{"compound": "Pt2SrSi", "space_group": "P6_222", "method": "DFT-r2SCAN", "mean Bader charge (Sr) [e]": 1.43, "mean Bader charge (Pt) [e]": -1.37, "mean Bader charge (Si) [e]": 1.30}
{"compound": "Zn2MgO3", "space_group": "Imm2", "system": "temperature: 300", "method": "DFT-r2SCAN", "lattice thermal conductivity along c at 300 K by the Boltzmann equation in r2SCAN [W/(m K)]": 33.26}
{"compound": "NiLaSi3", "space_group": "I4mm", "method": "DFT-r2SCAN", "electrons per atom (filled shells, Si 3p)": 2.7, "band centre from the Fermi level (filled shells, Si 3p) [eV]": -3.96}
{"compound": "WTaSr2O6", "space_group": "Fm-3m", "method": "r2SCAN+U", "computed least direct gap [eV]": 1.74, "computed band gap with spin-orbit coupling [eV]": 1.10}